FeTi3(PO4)6 [R3, no. 146] by r2SCAN+U -> V_zz(Fe) 1.01 ×10²¹ V/m², (V_xx − V_yy)/V_zz at the Fe site 0.00
C14H18N4O4S2 [P-1, no. 2] by r2SCAN+rVV10 -> V_zz(S) -20.0 ×10²¹ V/m², (V_xx − V_yy)/V_zz at the S site 0.41, magnitude of C_Q(S) 33.6 MHz, position of the highest-frequency peak in the sulfur NQR spectrum 17.2 MHz
Mg2PdSi2 [C2/m, no. 12] by r2SCAN -> V_zz(Pd) 5.47 ×10²¹ V/m², (V_xx − V_yy)/V_zz at the Pd site 0.69, magnitude of C_Q(Pd) 87.2 MHz, position of the highest-frequency peak in the palladium NQR spectrum 24.3 MHz
La2Pt6As [C2/m, no. 12] by r2SCAN -> V_zz(La) -1.20 ×10²¹ V/m², (V_xx − V_yy)/V_zz at the La site 0.81, magnitude of C_Q(La) 5.97 MHz, position of the highest-frequency peak in the lanthanum NQR spectrum 1.19 MHz, V_zz(As) 2.56 ×10²¹ V/m², (V_xx − V_yy)/V_zz at the As site 0.40